| Compound | Symmetry | Method | Result |
|---|---|---|---|
| intermetallic NiAgCuAl5 | P3m1, trigonal | MACE-MPA-0 (machine-learned potential) | cell volume (8 atoms) 122.7 Å³ |
| Na3AuP2 | P-1 | PBE | unit cell volume (6 atoms) 155.0 Å³; volume per atom 25.83 Å³ |
| CaZn3Se4 (calcium zinc selenide) | R3m, rhombohedral | PBEsol | conventional cell volume (hexagonal axes) 596.3 Å³; number of formula units Z 3 |
| YAlH6 (yttrium aluminum hydride) | R-3m, rhombohedral | HSE06 | cell volume (hexagonal axes) 201.4 Å³; number of atoms in the cell 24 |
| Ta2Nb2WP5 (tantalum niobium tungsten phosphide) | R-3m, rhombohedral | PET-OMat-S (machine-learned potential) | conventional cell volume (hexagonal axes, Z = 3) 486.2 Å³ |
| intermetallic HgLi5 | P-6m2, hexagonal | r2SCAN | unit cell volume 124.3 Å³; number of formula units Z 1; volume per atom 20.72 Å³ |
| orthorhombic Sb2O3 | Pccn, orthorhombic | PBEsol | volume of the conventional unit cell 323.6 Å³; number of formula units Z 4; volume per atom 16.18 Å³ |
| TiAl3-type VPt3 | - | RPBE | conventional cell volume (Z = 2) 122.1 Å³; volume per atom 15.26 Å³ |